Calculated properties

compound  space group  system  method  remark  result
Y5Pt3  P63/mcm  (10-11) surface, ending in half a plane of Y over Pt  r2SCAN meta-GGA  -  vacuum work function 3.14 eV
BaPrAlSe4  P21/m  -  r2SCAN+rVV10  -  splitting of the top two valence bands 0.22 eV
Bi3In5S12  C2/m  interstitial indium  r2SCAN with HSE06 band edges  further charges may be stable  E(3+/+) - E_VBM 1.17 eV; E_CBM - E(3+/+) 0.91 eV
cubic GaAs (110) on rhombohedral CuAlO2 (01-12)  -  -  r2SCAN+rVV10  -  interface separation energy 0.428 J m⁻²; shortest nearest-neighbour distance across the interface 2.12 Å; dipole potential step across the interface 0.288 eV